Simulation summary

Crystal & Space group & Functional & ΔHf [eV/atom] \\
\hline
hexagonal Zn3GaAl & P63mc, hexagonal & DFT (r2SCAN) & 0.06 \\